With GGA-PBE, we obtain for ordered K$_{0.25}$Na$_{0.75}$H (space group Pm-3m) an E$_{mix}$ (ref. NaH and KH, both Fm-3m) of 46.36 meV per atom.